Cr2As(001) surface in P4/nmm, 12.4 Å film by DFT-PBEsol → total magnetic moment per atom 0.42 μB per atom
W2Ge in P2_1/m by DFT (r2SCAN) → total magnetic moment per atom 0.00 μB per atom
Cs3Cd2PuBr9 in P-3m1 by r2SCAN+rVV10 → total magnetic moment per atom 0.00 μB per atom
RbK2TbV2O8 in P-3m1 by r2SCAN+rVV10 (remark: 4f moments left out) → total magnetic moment per atom 0.00 μB per atom
NbWRu2Co2 in Imm2 by DFT-PBEsol → total magnetic moment per atom 0.09 μB per atom
Cs3Ge13Si4 in Fd-3m by DFT (r2SCAN) → total magnetic moment per atom 0.00 μB per atom
ordered In0.5Ga0.5AlO3 in C2/c by DFT (r2SCAN) → total magnetic moment per atom 0.00 μB per atom
RbTcI6 in C2/m by r2SCAN+rVV10 → total magnetic moment per atom 0.34 μB per atom
SrRu2Sb2 in I4/mmm by DFT-PBEsol → total magnetic moment per atom 0.00 μB per atom
Cs3Cu2O5 in Cmcm by r2SCAN+U → total magnetic moment per atom 0.00 μB per atom
V3MoSe2Te6 in P3m1, on the lattice of W3MoSe2Te6 by hybrid DFT (HSE06) → total magnetic moment per atom 0.26 μB per atom
SiB4O8 in Cc by DFT (r2SCAN) → total magnetic moment per atom 0.00 μB per atom
Mg2MnSe3(100) surface in Imm2, 8.4 Å film by optPBE-vdW (remark: not the ground state) → total magnetic moment per atom 0.83 μB per atom
La4CoBi2 in I4/mmm by r2SCAN+rVV10 → total magnetic moment per atom 0.00 μB per atom
ZnCrF6 in R-3, +1.2% uniaxial strain along [0001] by hybrid DFT (HSE06) → total magnetic moment per atom 0.25 μB per atom
ordered Ba0.25Sr1.75MnGe2OS6 in Cm by DFT (r2SCAN) → total magnetic moment per atom 0.00 μB per atom
KTi6O12 in C2/m by DFT (r2SCAN) (remark: the magnetic order is undecided) → total magnetic moment per atom 0.05 μB per atom
CaCrBr5Cl in P1 by rVV10 → total magnetic moment per atom 0.25 μB per atom
Bi2NiO6 in P4_2/mnm by HSEsol → total magnetic moment per atom 0.00 μB per atom
BaGe2B6 in R3m by DFT (r2SCAN) → total magnetic moment per atom 0.00 μB per atom
GdLuO3 in Pnma by DFT (r2SCAN) → total magnetic moment per atom 0.00 μB per atom
TiMnGa2 in I4/mmm by DFT (r2SCAN) → total magnetic moment per atom 0.00 μB per atom
La10GaSi5 in C2 by DFT (r2SCAN) → total magnetic moment per atom 0.00 μB per atom
YFeGeSi in Cmcm by DFT (r2SCAN) → total magnetic moment per atom 0.00 μB per atom
CsCrV2O7 in P2/c by hybrid DFT (HSE06) (remark: the magnetic order is undecided) → total magnetic moment per atom 0.27 μB per atom
LiAlSiS4 in C2221 by r2SCAN+rVV10 → total magnetic moment per atom 0.00 μB per atom
MnTa2O6 in Pbcn by r2SCAN+U → total magnetic moment per atom 0.00 μB per atom
Hf2FeNiIr2Al2 in P-4m2 by DFT (r2SCAN) → total magnetic moment per atom 0.00 μB per atom
ZrFe4Si2(001) surface in P4_2/mnm, 5.5 Å film by DFT-PBEsol → total magnetic moment per atom 1.12 μB per atom
TlNpS2F in P2_1/m by r2SCAN+rVV10 → total magnetic moment per atom 0.60 μB per atom
MgAl14O18(NO3)2(OH)6 in R-3 by r2SCAN+rVV10 → total magnetic moment per atom 0.00 μB per atom
Ni2Pd2H in P4/mmm by DFT-PBEsol → total magnetic moment per atom 0.32 μB per atom